Computed values

Crystal	Symmetry	System	Functional	Remark	Result	measured
ordered Mg₀.₅Hg₀.₂₅Zn₀.₂₅S	I4̄2m	V_{Zn}	r²SCAN with HSE06 band edges	further charges may be stable	emission width at 300 K (electron capture at charge -1) 0.42 eV	-
Ag₂CdSnSTe₃	Cm	uniaxial [010] strain of -2%	r²SCANh	-	theoretical band gap 0.68 eV	-
Sr₂Mn₂P₂N	C2/m	-	r2SCAN	-	plasma frequency 2.11 eV; rms Fermi velocity 3.95 ×10⁵ m/s; resistivity times mean free path 43.9 ×10⁻¹⁶ Ω m²; lowest plasma frequency 0.31 eV; highest plasma frequency 3.60 eV; resistivity times mean free path along best axis 15.1 ×10⁻¹⁶ Ω m²	-
ZrCuSiAs-type LaZnAsO	-	-	AMSET without the carriers' screening of phonons (r²SCAN's bands fitted to HSE06's, with spin-orbit coupling)	-	share of polar phonons in the pure crystal's scattering of holes at 900 K 95 %; ratio of the best axis's peak power factor with holes at 900 K by AMSET to the worst axis's at that doping 48.1; peak power factor with holes at 900 K by AMSET along the best axis 22.5 μW/(cm K²); conductivity with 10¹⁹ holes per cm³ at 900 K by AMSET 12 S/cm; mobility with 10¹⁹ holes per cm³ at 900 K by AMSET 8 cm²/(V s)	-
Ba₃Al₂N₄	Pnna	-	r2SCAN	-	density 5.44 g/cm³; energy above competing phases -48 meV/atom; cohesive energy 4.73 eV/atom	density = 5.457 g/cm³ (orthorhombic, single crystal, calculated from lattice parameters)
Cu	C2/m	Pt_{Cu} (site 1 of 2), substitution level 1/27	HSE06	-	density of states within about 0.4 eV of the Fermi level 0.203 states/eV per atom	-
KCuCrF₆	Pnma	-	r²SCAN+U	-	energy above hull 0.0 meV/atom; density 3.69 g/cm³	-
cubic Laves phase LaAl₂	-	-	r2SCAN	-	mean phonon frequency (La) 98 cm-1; mean phonon frequency (Al) 216 cm-1	-
SrSe₂	C2/c	-	HSE06	-	volume 29.5 Å³ per atom	-
GaTeI7	Pc	-	r²SCAN+rVV10	-	energy above hull 4 meV/atom; cohesive energy 2.05 eV/atom; density 4.47 g/cm³; formation energy with spin-orbit coupling -0.301 eV/atom	-
Ag₅CrCl₈	Cmmm	-	r²SCAN+U shifted to the HSE06 gap	-	theoretical onset above band gap 0.47 eV; onset of direct absorption at 10 per μm 4.48 eV; direct absorption at 589 nm 0.00 per μm; efficiency of an ideal solar cell 0.5 μm thick by direct absorption 5.6 %	-
Sc₄GeSe₃	Pmmm	-	PBEsol	-	volume 19.9 Å³ per atom	-
ScZrN₂	P4/mmm	-	r2SCAN	-	density of states within about 0.4 eV of the Fermi level 0.220 states/eV per atom	-
Hf3In	Pm-3n	-	PBEsol	-	bulk modulus 116 GPa	-
Hf₂Zr₂WC₅	P6₃/mmc	dilute solid solution of copper	r2SCAN	-	heat of solution of Cu 2.56 eV; heat of solution of Cu at saturation 2.56 eV; change of volume by one atom of Cu 10.9 Å³; excess of the heat at saturation over that from the element 0.00 eV	-
NbRuP	Pnma	holes	HSE06 with spin–orbit coupling	-	highest power factor over relaxation time (600 K) 0.0036 ×10¹⁰ W/(m K² s); highest power factor over relaxation time (900 K) 0.14 ×10¹⁰ W/(m K² s)	-
CH₂ClI	Pna2₁	at 4 GPa	r²SCAN+D3(BJ)	-	lowest optical phonon at the zone centre (negative if imaginary) 16.54 cm⁻¹	-
AcBrClF	R3m	temp. 300 K	r²SCAN+rVV10	-	median speed (heat carriers along the best direction) 1.9 km/s; median lifetime (heat carriers along the best direction) 6.6 ps	-
Sc₅IrBi₂	Pnma	-	r2SCAN	-	states at the Fermi level 0.64 per eV per atom	-
C₂H₆Hg	P2₁/c	at 1 GPa	r²SCAN+rVV10	-	theoretical smallest direct gap 4.356 eV	-
ZrPdAl	Cmcm	-	r2SCAN	-	colour CIELAB (L*) 76; colour CIELAB (a*) 2; colour CIELAB (b*) 3; colour CIELAB (C*) 4	-
AgMgAlF6	P-31c	-	r2SCAN	-	field gradient Vzz (Al) 0.30 ×10²¹ V/m²; field gradient's asymmetry (Al) 0.00; quadrupole coupling size (Al) 1.05 MHz; highest NQR line (Al) 0.316 MHz; field gradient Vzz (F) 5.61 ×10²¹ V/m²; field gradient's asymmetry (F) 0.87	-
Pb₂CdS₃	P3̄m1	-	PET-OMat-S (machine-learned potential)	-	lowest optical phonon at the zone centre (negative if imaginary) 43.21 cm⁻¹	-
La₃SbN	P6₃/mmc	-	r2SCAN	the magnetic order is undecided	largest atomic moment 0.05 μB; magnetisation 0.05 T; size of the spin polarisation at Fermi level 32 %	-